First-principles data

compound & theory & remark & E$_{form}$ [eV per atom] \\
\hline
amorphous Si$_{27.5}$Al$_{6.3}$La$_{5.5}$O$_{36.4}$N$_{24.3}$ & DFT (r2SCAN) & a learned potential made the glass & -2.255 \\
amorphous Si$_{28.4}$Ta$_{6.2}$O$_{50.9}$N$_{14.4}$ & DFT (r2SCAN) & a learned potential made the glass & -2.417 \\
amorphous Ta42Si31Al27 oxide & DFT (r2SCAN) & a learned potential made the glass & -2.969 \\
amorphous SiAsTeSe (atomic ratio Si:As:Te:Se = 12:22:52.8:13.2) & r2SCAN+D3 & a learned potential made the glass & 0.017 \\
amorphous Si84Al16 oxide & DFT (r2SCAN) & a learned potential made the glass & -2.918 \\
amorphous GeSbTe (atomic ratio Ge:Sb:Te = 29:24:47) & r2SCAN+D3 & a learned potential made the glass & 0.047 \\